## Sb4Te5Se (P2/m, #10)
r2SCAN+rVV10 results
computed difference between the minimum direct gap and the fundamental band gap of the freestanding monolayer: 0.23 eV
depth of the highest occupied state below the vacuum level in an isolated layer: 5.035 eV
vacuum level offset ΔE_vac between the two sides of an isolated layer: 0.00 eV
computed Eg(monolayer) − Eg(bulk): 0.57 eV
isolated-layer net areal moment density m/A: 0 μB per nm²